Computed values

DFT-r2SCAN predicts that Hf₂ZrZn₉ (R3̄m) has a net spin moment of 0.1 μB/atom.
DFT-r2SCAN gives Y₂Sc (C2/m) an elastic stiffness constant C46 of -0.4 GPa.
PET-OMAD-S (machine-learned potential) predicts that Hf₂MoWS₄Te₄ (Cm) (remark: doubtful: it includes the strain energy of another functional's geometry) has an energy of mixing ΔE_mix (reference states: HfMoS₂Te₂ and HfWS₂Te₂, both in space group P3m1) of -1.545 meV atom⁻¹.
r2SCAN with HSE06 band edges predicts that Mo on top of HfSiO₄ (remark: a learned potential made the glass; doubtful) has a p-type barrier height of 4.746 eV.
DD-RSH-CAM gives Ni on Si's site in 3C-SiC (F-43m) a trap level Et − Ev (+/0) of 0.60 eV, a trap depth Ec − Et (+/0) of 1.86 eV, a trap level Et − Ev (0/−) of 0.97 eV, a trap depth Ec − Et (0/−) of 1.49 eV, a trap level Et − Ev (−/2−) of 2.07 eV and a trap depth Ec − Et (−/2−) of 0.39 eV.
HSE06+SOC predicts that n-type carriers in orthorhombic CaTiO₃ (Pnma) has a thermoelectric power (TEP) at 300 K with doping of 1e+18 per cubic centimetre of -586 uV/K, a thermoelectric power (TEP) at 300 K with doping of 1e+19 per cubic centimetre of -392 uV/K, a thermoelectric power (TEP) at 300 K with doping of 1e+20 per cubic centimetre of -222 uV/K and a thermoelectric power (TEP) at 300 K with doping of 1e+21 per cubic centimetre of -95 uV/K.
r2SCAN+rVV10 gives B1 RbBr (remark: of the electrons alone, at long wavelengths) a n of 1.57 and an optical birefringence of 0.000. Experimentally, it has a refractive index of 1.5528 (NaCl structure, at 589 nm, 298 K).
r2SCAN+rVV10 predicts that C₆H₅O₃PSn (Cc) has a minimum hydrogen–carbon bond distance d_min of 1.08 Å, a shortest C–C distance of 1.39 Å, a minimum phosphorus–oxygen bond distance d_min of 1.53 Å and a minimum tin–oxygen bond distance d_min of 2.09 Å.
r2SCAN with HSE06 band edges gives GdSi2 on Si(001), with segregated Sc (remark: this method failed its lab check; 4f levels left out) an n-type barrier height of 0.38 eV and a p-type barrier height of 0.74 eV.
DFT-r2SCAN gives YCuSn (P4/nmm) a DOS at EF with SOC of 0.29 per eV per atom.
DFT-r2SCAN predicts that SrIrO₄ (Cmc2₁) has a B/G of 2.41, a speed of longitudinal sound waves of 4.92 km s⁻¹, a transverse speed of sound of 2.54 km s⁻¹, a vm of 2.85 km s⁻¹, a θ_Debye of 358 K and a theoretical minimum κL of 1.0 W/(m K).
DFT-r2SCAN predicts that Fe₂Sc₃B₂N₃ (I4/mmm) has an average atomic basin volume of iron from Bader analysis of 10.8 Å3, an average atomic basin volume of scandium from Bader analysis of 9.0 Å3, an average atomic basin volume of boron from Bader analysis of 7.2 Å3 and an average atomic basin volume of nitrogen from Bader analysis of 13.7 Å3.
r2SCAN+rVV10 predicts that LiMg₄Cd₂AlTe₈ (I4̄m2) has a G-modulus of 13 GPa and an E-modulus of 35 GPa.
DFT-r2SCAN predicts that the (112̄4) surface plane of TaBeB (P6₃/mmc) has a specific surface energy of 3.7 J/m^2.
DFT-r2SCAN gives CaCuZn (Pmma) a Cu 3d orbital occupancy per atom of 9.9, a normalized first moment of the occupied Cu 3d projected density of states about EF of -3.01 eV, a Zn 3d orbital occupancy per atom of 10 and a normalized first moment of the occupied Zn 3d projected density of states about EF of -7.46 eV.
TASK gives MgTe (R3̄m) a calculated electronic band gap of 3.6 eV. Measurements on MgTe (phase not stated) find a band gap of 3.49 eV.
DFT-r2SCAN predicts that Sm₂H₄S (R3̄m) has a Sm 5d orbital occupancy per atom of 1.9, an occupied Sm 5d band center relative to the valence band maximum of -3.64 eV, a H 1s orbital occupancy per atom of 1.2, an occupied H 1s band center relative to the valence band maximum of -3.69 eV, a S 3p orbital occupancy per atom of 4.7 and an occupied S 3p band center relative to the valence band maximum of -3.32 eV.
DFT-PBEsol gives Hf₃Nb₂Al₃N (P6₃/mcm) a bulk modulus B of 153 GPa.
DFT-r2SCAN predicts that ScNb₂Ru₅B₂ (Cmmm) has a CIE L* of 80, an a* of 0.00, a CIELAB b* of 0.00 and a C* of 0.00.
DFT-r2SCAN gives monoclinic WO₂ an angle β between lattice vectors a and c of 120.77 degrees.
r2SCANh predicts that Li5ReN4 (Pmmn) has a static dielectric constant of 8.
DFT-r2SCAN predicts that La in place of Ni at the interface of NiSi0.5Ge0.5(010) on Si0.5Ge0.5(001) (1.62×10¹⁴ per cm²) (remark: another sort of site lies lower; a nearly equal site gives another shift; an idealized interface; this method failed its lab check) has a ΔE_site (Ni-substitutional, at interface, main interface site = 0) of 0.04 eV, an E(Ge site, 2nd NiSi₀.₅Ge₀.₅ atomic layer) − E(main interface site) of -1.14 eV, an E(Ni site, 2nd NiSi₀.₅Ge₀.₅ atomic layer) − E(main interface site) of 0.00 eV, a substitutional impurity energy on the germanium site in the bulk region of NiSi₀.₅Ge₀.₅, referenced to the principal interface site of 0.86 eV and a substitutional impurity energy on the nickel site in the bulk region of NiSi₀.₅Ge₀.₅, referenced to the principal interface site of 2.21 eV.
DFT-r2SCAN gives Gd2HgO4 (P-3m1) a net spin moment of 0.0 μB/atom.
DFT-PBEsol predicts that MoPd₃ (R3̄m) has a bulk modulus B of 223 GPa.
DFT-r2SCAN gives MgTi₅Pt₆ (Immm) a resistivity × MFP, worst axis of 26.2 ×10⁻¹⁶ Ω m².
r2SCAN+rVV10 predicts that W₂V₂CN₃ (Cmmm) has a V/N of 10 A^3/atom.
PET-MAD-S 1.6 (machine-learned potential) predicts that chalcopyrite CdSnAs₂ has a C44 of 30.52 GPa, a ν_VRH of 0.321, a longitudinal wave velocity of the polycrystalline aggregate of 3.859 km s⁻¹, a shear sound speed (polycrystalline) of 1.982 km s⁻¹ and a Debye temperature (elastic) of 216.7 K. In experiments on it, the transverse speed of sound is 2.06 km/s and the Debye temperature is 234.4 K (T -> 0 K).
DFT-r2SCAN predicts that WCo₈ (I4/mmm) has a DOS at EF with SOC of 1.00 per eV per atom and a SOC-corrected cohesive energy of 4.81 eV per atom.
r2SCAN+rVV10 predicts that Fm-3m NbN(100) on I-42m Cu2CdGeTe4(001) (remark: this method failed a lab check: work of separation) has a separation work of 0.94 J/m^2.
DFT-r2SCAN gives Mn₃TiS₆ (R3) (at 300 K) an ω at 50% κph accumulation (100 nm grains) of 72 cm⁻¹ and an ω at 90% κph accumulation (100 nm grains) of 157 cm⁻¹.
r2SCAN+SOC gives PrPt₃B (P4mm) (remark: The undoped crystal's own electrons and holes change the coefficient by 10 μV/K or more up to 10²¹ per cm³ at 300 K, up to 10²¹ at 600 K and up to 10²¹ at 900 K, and the second set's often at heavier doping and lower temperature too. Those values, of which some even have their sign reversed, hang on the overlap, and on giving electrons and holes the same relaxation time. r2SCAN can close a real gap. In the DFT code and without spin-orbit coupling, HSE06 gives these bands no gap) a thermopower S (undoped, T = 300 K) of -2 uV/K, a thermopower S (undoped, T = 600 K) of -4 uV/K and a thermopower S (undoped, T = 900 K) of -4 uV/K.
DFT-PBEsol predicts that Ti₅Rh₃ (Im3̄m) has a lowest optical phonon frequency at Γ (imaginary shown as negative) of 124.2 cm⁻¹, an e-ph coupling constant of 0.683 and an electronic mean free path ℓ at 300 K of 2.486 nm.